Calculated properties

[r²SCAN] FeO2I (C2/m): magnetic moment = 0.0 μ_B/atom
[r²SCAN] Sc12Ni6Au (Im-3): principal EFG component Vzz at the Sc site = 1.50 ×10²¹ V/m², Sc quadrupolar asymmetry parameter ηQ = 0.47, abs(CQ) for Sc = 7.96 MHz, frequency of the uppermost Sc NQR line = 1.67 MHz, principal EFG component Vzz at the Ni site = -6.48 ×10²¹ V/m², Ni quadrupolar asymmetry parameter ηQ = 0.82
[r²SCAN] AgGa2Sn (C2/c): hyperbolic bandwidth = 0.00 eV, interband ε2 averaged over 800–2500 nm = 76
[HSEsol] MgBe2F6 (C2): magnetic moment = 0.0 μ_B/atom
[r²SCAN] Mg2ZnF6 (P-3m1): average volume of magnesium atoms by Bader partitioning = 4.5 Å³, average volume of zinc atoms by Bader partitioning = 8.9 Å³, average volume of fluorine atoms by Bader partitioning = 13.9 Å³
[rVV10] ordered Mo0.5W0.5S1.25Te0.75 (P3m1): V/N = 21 A^3/atom
[r2SCAN+rVV10] SrCaMgAs2 (Cmc2_1): average volume of strontium atoms by Bader partitioning = 21.1 Å³, average volume of calcium atoms by Bader partitioning = 14.3 Å³, average volume of magnesium atoms by Bader partitioning = 7.0 Å³, average volume of arsenic atoms by Bader partitioning = 44.5 Å³
[r2SCAN+rVV10] CsSm5Te8 (C2/m): theoretical density = 5.84 g/cc, decomposition energy ΔEd (compound minus competing phases) = 27 meV atom⁻¹
[r2SCAN+U] Pb2CrF6 (P-1): magnetic moment = 0.0 μ_B/atom
[rVV10] HfSnSe2Te2 (P-3m1): elastic modulus C33 = 37.06 GPa, elastic modulus C44 = 9.57 GPa, polycrystalline Poisson's ratio ν (Hill average) = 0.280
[HSE06 + spin-orbit coupling] chalcopyrite CdSiSb2: intrinsic electrical conductivity divided by the relaxation time at 600 K = 0.00057 ×10¹⁸ per Ω m s, intrinsic electrical conductivity divided by the relaxation time at 900 K = 0.021 ×10¹⁸ per Ω m s
[r2SCAN with HSE06 band edges] sodalite-type Mg4P6N12S, point defect Li_Mg, in the growth that favours it most (remark: further charges may be stable): formation energy with the Fermi level at midgap = 0.20 eV